Simulation summary

r2SCAN+rVV10 with HSE06 band edges run on monolayer ZrSeS stacked on monolayer PtS2 finished: E_c(ZrSeS) - E_c(PtS2) = -0.592 eV